Calculated properties

At the r2SCAN+U level, BaNi2SiO6 [R-3m, no. 166] shows a cell volume V (hexagonal axes, Z = 12) of 1513 Å³.
According to r²SCAN, Rh4Zn2Ga3 [I4/mmm, no. 139] has a volume of the unit cell of 242.6 Å³ and a number of formula units Z of 2.
According to r²SCAN, LaAu5Zn [I-4m2, no. 119] has a unit cell volume of 274.0 Å³ and a number of atoms in the cell of 14.
According to PET-OMat-S (machine-learned potential), Mg3In [P6_3/mmc, no. 194] has a cell volume (Z = 2) of 181.2 Å³.